Computed values

EuS2 [I4/mcm, tetragonal] by DFT-r2SCAN => unit cell volume (12 atoms) 269.6 Å³
ScZrNi2 [Fm-3m, cubic] by DFT-r2SCAN => unit-cell volume (16 atoms) 255.7 Å³